Computed values

Mn3Ir5 (Cmmm), (221) surface | r2SCAN meta-GGA | surface formation energy 2.26 J/m²
Na2O(100) surface (Pnma) | r2SCAN meta-GGA | surface formation energy 0.57 J/m²